Computed values

GdO2 in Fm-3m
functional: SevenNet-l3i5 (machine-learned potential)
cell volume (Z = 4): 167.0 Å³
volume per atom: 13.92 Å³

Sn4PbTe5 in I4/m
functional: PET-OMAD-S (machine-learned potential)
volume of the unit cell (20 atoms): 629.5 Å³
volume per atom: 31.48 Å³

MgAu2F12 in P-4m2
functional: PET-OMat-S+D3(BJ) (machine-learned potential)
cell volume V: 235.1 Å³
number of atoms in the cell: 15

Y3NbFe8 in R3m
functional: r2SCAN
unit cell volume (hexagonal axes, Z = 3): 571.0 Å³